First-principles data

At the r2SCAN+rVV10 level, TlGeCl3 [R3c, rhombohedral] shows a magnetic moment of 0.00 μB per formula unit.